DFT results

[r2SCAN meta-GGA] Sc4Au2O [I4/mmm]: interband ε_2 at 0.5 eV = 21, interband ε_2 at 0.75 eV = 11, interband ε_2 at 1 eV = 19, interband ε_2 at 1.25 eV = 36, interband ε_2 at 1.5 eV = 18, interband ε_2 at 2 eV = 13
[r2SCAN meta-GGA] PdTiZn [P4/nmm]: Zn–Zn nearest-neighbor distance = 2.62 Å, NN Pd–Zn separation = 2.65 Å, NN Ti–Pd separation = 2.70 Å
[r2SCAN+rVV10] BiNaPb2Se4 [P2/m]: V_zz(Na) = 0.091 ×10²¹ V/m², asymmetry parameter η of the Na EFG tensor = 0.98, unsigned quadrupole coupling constant (QCC) of Na = 0.230 MHz, highest NQR transition frequency for Na = 0.132 MHz, V_zz(Bi) = -15.9 ×10²¹ V/m², asymmetry parameter η of the Bi EFG tensor = 0.02
[r2SCAN meta-GGA] BTe2Ti6 [P-62m]: logarithmic derivative of the magnetic moment with respect to volume = 4.97, bulk modulus (K) = 126 GPa
[r2SCAN meta-GGA] AuLi2Mg6 [P-3m1]: mean Li Bader volume = 3.9 Å^3, mean Au Bader volume = 56.1 Å^3
[r2SCAN meta-GGA] Sr8CuGa2 [C2/m]: elastic stiffness C11 = 23.7 GPa, elastic stiffness C12 = 13.0 GPa, elastic stiffness C13 = 11.8 GPa, elastic stiffness C22 = 37.0 GPa, elastic stiffness C23 = 13.8 GPa, elastic stiffness C33 = 31.4 GPa
[r2SCAN meta-GGA] GeMnNi2 [P4/mmm]: maximum sphere-projected spin moment = 3.64 μB
[r2SCAN+rVV10] P4/mmm TiAl(110) on C2/m As2Te3(100): shortest interfacial contact distance = 2.43 Å, interfacial dipole energy = -0.30 eV
[r2SCAN with spin–orbit coupling] AsAu3S3 [R3c], negative charge carriers (e⁻): Seebeck coefficient (1e+18 cm⁻³ doping, 900 K) = -674 μV/K, Seebeck coefficient (1e+19 cm⁻³ doping, 900 K) = -476 μV/K, Seebeck coefficient (1e+20 cm⁻³ doping, 900 K) = -282 μV/K, Seebeck coefficient (1e+21 cm⁻³ doping, 900 K) = -100 μV/K
[r2SCAN and HSE06] iron thiogallate [I-42m]: frequency of the most intense IR-active phonon = 324 cm-1, highest infrared intensity among the vibrational modes = 1218 km/mol, total infrared absorption intensity = 1984 km/mol, highest infrared-active longitudinal optical mode frequency = 399 cm-1
[r2SCAN meta-GGA] Co4PtRh [Cmcm]: μ_0M_s = 1.47 T, spin polarization of the density of states at the Fermi level = -60 %
[DFT-LDA] BeCd2Te3 [Cc]: formation energy from the elements = -0.3 eV/atom
[r2SCAN meta-GGA] Al16Ba2Pt9 [Immm]: interband ε_2 at 3 eV = 10, interband ε_2 at 5 eV = 7.2
[r2SCAN meta-GGA] F5KLiTm [P2_1/c], T = 300 K: median mean free path of heat-carrying phonons = 17 nm, median v_g (heat carriers) = 2.3 km s⁻¹, median lifetime of heat-carrying phonons = 6.0 ps
[r2SCAN meta-GGA] RhRuSi2Sr2 [P-4m2]: unscreened free-carrier plasma energy ħω_p = 2.93 eV, minimum principal-axis bare plasma energy ħω_p,min = 2.86 eV, lowest plasmon energy = 13.16 eV, localized surface plasmon resonance quality factor −ε_1/ε_2 at 633 nm = 0.03, total solar absorptance of an opaque surface = 54 %, visible light transmission (VLT) through a 10 nm film = 46 %
[HSE06 hybrid DFT] diamond cubic elemental silicon [Fd-3m], interstitial carbon neighboring a substitutional tin impurity (remark: shallow levels aren't counted): highest stable charge state q_max = 1 e, minimum stable defect charge q = -1 e
[WC] Br2CaClNa(100) surface [Cmcm], 4.1 Å thick film: theoretical band gap = 4.1 eV
[r2SCAN+rVV10] non-crystalline Ti0.5Zr0.35Ta0.15O2.08 (remark: a learned potential made the glass): ⟨Z*⟩ of O = -2.61 e, ⟨Z*⟩ of Ta = 6.24 e, ⟨Z*⟩ of Ti = 5.12 e, ⟨Z*⟩ of Zr = 5.51 e
[r2SCAN+rVV10] non-crystalline hafnium aluminum zirconium oxynitride (Hf0.77Al0.15Zr0.08O1.353N0.382) (remark: a learned potential made the glass): isochoric specific heat capacity from harmonic phonons at 500 K = 0.343 kJ/(kg K), isochoric specific heat capacity from harmonic phonons at 600 K = 0.356 kJ/(kg K)
[r2SCAN meta-GGA] Pt6SbSn [P4/mmm]: density of states at the Fermi energy = 0.38 per eV per atom
[r2SCAN meta-GGA] CCe2Ge2Tc2 [C2/m]: formation energy from the elements = -0.6 eV/atom
[r2SCAN meta-GGA] AgF11Ta2 [Ibam]: electron effective mass m_e* along the a direction = 2.9 m_0, electron effective mass along [010] = 5.6 m_0, electron effective mass m_e* along the c direction = 21 m_0
[r2SCAN+U] Br8Ce3Cs2 [P-1]: net spin moment = 0.5 μ_B/atom
[r2SCAN meta-GGA] NiZn6 [Cmcm]: B_0 = 100 GPa
[HSE06 hybrid DFT] AuRhSe2 [P63/mmc]: theoretical minimum direct band gap = 1.561 eV
[r2SCAN meta-GGA] AuGa2La5 [I4/mcm]: μ_0M_s = 0.041 T, spin polarization of the density of states at the Fermi level = -14 %
[r2SCAN+rVV10] Br6Cs3InRb2 [C2/m]: shear modulus μ = 6.1 GPa, elastic modulus = 16.1 GPa, lateral contraction ratio ν = 0.33, density = 3.79 g/cm3, bulk modulus (K) = 15.6 GPa, universal elastic anisotropy index = 6.2
[r2SCAN+rVV10] CaCl6SnSr [P4_2nm]: Sn 5s orbital occupancy per atom = 2.0, band center ε_5s − E_VBM of occupied Sn states = -4.24 eV, Sn 5p orbital occupancy per atom = 1.3, Cl 3p orbital occupancy per atom = 5.7, band center ε_3p − E_VBM of occupied Cl states = -2.34 eV
[r2SCAN meta-GGA] BeTe(001) with a ScAs overlayer: γ_int = 0.51 J m-2
[r2SCAN+U] CrHfO6Sb [P-31c]: maximum magnetic moment on an individual atom = 2.43 μB, μ_0M_s = 0.00 T, E(lowest non-FM order) − E(FM) = -4 meV per magnetic atom
[r2SCAN+rVV10] Y4GeTe2Se [P2/m]: absorption cross section per particle volume (C_abs/V) for a small sphere immersed in water, 400 to 700 nm = 16 μm²/μm³, absorption cross section per particle volume (C_abs/V) for a small sphere immersed in water, 700 to 1350 nm = 14 μm²/μm³
[SCAN] Pb3Mg2S4Se [R3m]: electron effective mass m* = 0.35 m_0